We ran HSE06 on a random substitutional alloy of SnS1−xTex (x = 0.375) [Pnma] and found that its E_c(k ≈ (0, 0, 0.09)) − E_VBM is 1.22 eV, its E_c(k ≈ (0, 0.49, 0.12)) − E_VBM is 1.37 eV, its E_c(k ≈ (0, 0.3, 0.24)) − E_VBM is 1.42 eV and its E_c(k ≈ (0, 0.36, 0.13)) − E_VBM is 1.61 eV.
We ran HSE06 on a random alloy of Bi0.208Sb1.792S3 [Pnma] and found that its E_c(k ≈ (0.33, 0, 0)) − E_VBM is 2.08 eV and its E_c(k ≈ (0, 0.26, 0)) − E_VBM is 2.10 eV.
We ran HSE06 on a random alloy of GaSe0.25S0.75 [P63/mmc] and found that its band gap from the valence band maximum to the conduction band edge at K is 2.42 eV.